DFT results

| compound | space group | system | method | atomic volume [A^3/atom] |
|---|---|---|---|---|
| ordered ZrNbTa2Si0.5Ge1.5 | I4mm | uniaxial strain ε = +0.8% along [001] | PET-OMAD-S (machine-learned potential) | 18 |
| PrZn3MnN4 | P3m1 | - | r²SCAN | 13 |